compound, theory, remark, result
interface of InAlP (In content 43.75%) with AlPSb (Sb content 31.25%) (substrate: In0.5625Al0.4375P(001)), HSE06 + spin-orbit coupling, -, hole barrier from the first layer into the second -0.601 eV; computed first layer's gap 2.086 eV; computed second layer's gap 1.438 eV
Zn0.3125Mg0.6875S0.25Se0.75/Ge on Ge(110), HSE06 + spin-orbit coupling, -, hole barrier from the first layer into the second -2.242 eV; computed first layer's gap 3.195 eV; computed second layer's gap 0.716 eV
interface of Sr0.5Pb0.5TiO3 with K0.5Na0.5Nb0.5Sb0.5O3 (substrate: Sr0.5Pb0.5TiO3(001)), a dielectric-dependent hybrid + spin-orbit coupling, -, hole barrier from the first layer into the second 1.538 eV; computed first layer's gap 2.560 eV; computed second layer's gap 4.924 eV
interface of lead titanate with La0.5Y0.5Al0.75Ga0.25O3 (substrate: NdGaO3(001)), a dielectric-dependent hybrid + spin-orbit coupling, -, hole barrier from the first layer into the second 1.404 eV; computed first layer's gap 2.313 eV; computed second layer's gap 6.801 eV
β-Ga2O3/β-Al1.25Ga0.75O3 on β-Al0.25Ga1.75O3(−201), a dielectric-dependent hybrid + spin-orbit coupling, this method failed a lab check: barrier for holes, hole barrier from the first layer into the second 0.270 eV
interface of PbZr0.75Sn0.25O3 with bismuth scandate (substrate: PbZr0.75Sn0.25O3(001)), a dielectric-dependent hybrid + spin-orbit coupling, -, hole barrier from the first layer into the second -0.014 eV; computed first layer's gap 3.600 eV; computed second layer's gap 3.427 eV
interface of Al0.375Ga0.625As0.5P0.5 with germanium (substrate: Ge(110)), HSE06 + spin-orbit coupling, -, hole barrier from the first layer into the second -1.001 eV; computed first layer's gap 1.969 eV; computed second layer's gap 0.716 eV
interface of strontium stannate with LaAl0.25Sc0.75O3 (substrate: LaAl0.25Sc0.75O3(001)), a dielectric-dependent hybrid + spin-orbit coupling, -, hole barrier from the first layer into the second -0.718 eV; computed first layer's gap 4.54 eV; computed second layer's gap 6.28 eV